Simulation summary

Li2FeSe2 in Ibam; a learned potential, which relaxed it where DFT didn't; volume, as a learned potential alone relaxes it: 18.39 Å³ per atom; formation energy, as a learned potential alone relaxes it: -0.962 eV per atom; energy above rivals, as a learned potential alone relaxes it: 36 meV per atom
Mo₂BH in Cmcm, no. 63; a learned potential, which relaxed it where DFT didn't; volume, as a learned potential alone relaxes it: 9.53 Å³ per atom; formation energy, as a learned potential alone relaxes it: -0.190 eV per atom; energy above rivals, as a learned potential alone relaxes it: 58 meV per atom
BaGe2 in C2; a learned potential, which relaxed it where DFT didn't; volume, as a learned potential alone relaxes it: 29.88 Å³ per atom; formation energy, as a learned potential alone relaxes it: -0.472 eV per atom; energy above rivals, as a learned potential alone relaxes it: 111 meV per atom
TaRuZn in I4mm; a learned potential, which relaxed it where DFT didn't; volume, as a learned potential alone relaxes it: 15.04 Å³ per atom; formation energy, as a learned potential alone relaxes it: -0.179 eV per atom; energy above rivals, as a learned potential alone relaxes it: 153 meV per atom
Mn₃Hf₂N₄ in P3m1, no. 156; a learned potential, which relaxed it where DFT didn't; volume, as a learned potential alone relaxes it: 12.59 Å³ per atom; formation energy, as a learned potential alone relaxes it: -1.031 eV per atom; energy above rivals, as a learned potential alone relaxes it: 47 meV per atom
EuBeSbO₅ in C2/c, no. 15; a learned potential, which relaxed it where DFT didn't; volume, as a learned potential alone relaxes it: 11.37 Å³ per atom; formation energy, as a learned potential alone relaxes it: -2.630 eV per atom; energy above rivals, as a learned potential alone relaxes it: 56 meV per atom
Li2EuLuO4 in I-4m2; a learned potential, which relaxed it where DFT didn't; volume, as a learned potential alone relaxes it: 12.68 Å³ per atom; formation energy, as a learned potential alone relaxes it: -3.082 eV per atom; energy above rivals, as a learned potential alone relaxes it: 55 meV per atom
Ag₂BaCdC₆N₆ in P1, no. 1; a learned potential, which relaxed it where DFT didn't; volume, as a learned potential alone relaxes it: 20.33 Å³ per atom; formation energy, as a learned potential alone relaxes it: 0.124 eV per atom; energy above rivals, as a learned potential alone relaxes it: 367 meV per atom
Mg₄Ni₂Zn₃Si₃ in P6̄m2, no. 187; a learned potential, which relaxed it where DFT didn't; volume, as a learned potential alone relaxes it: 15.34 Å³ per atom; formation energy, as a learned potential alone relaxes it: -0.129 eV per atom; energy above rivals, as a learned potential alone relaxes it: 144 meV per atom
Rh2H3 in P4/nmm; a learned potential, which relaxed it where DFT didn't; volume, as a learned potential alone relaxes it: 7.26 Å³ per atom; formation energy, as a learned potential alone relaxes it: 0.153 eV per atom; energy above rivals, as a learned potential alone relaxes it: 161 meV per atom
CuFePO5 in C2/c; a learned potential, which relaxed it where DFT didn't; volume, as a learned potential alone relaxes it: 10.83 Å³ per atom; formation energy, as a learned potential alone relaxes it: -1.880 eV per atom; energy above rivals, as a learned potential alone relaxes it: 17 meV per atom
Eu2S3O12 in R32; the learned potential PET-OMATPES, at its own relaxed structure and not DFT's; volume, as a learned potential alone relaxes it: 18.15 Å³ per atom; formation energy, as a learned potential alone relaxes it: -2.073 eV per atom; energy above rivals, as a learned potential alone relaxes it: 37 meV per atom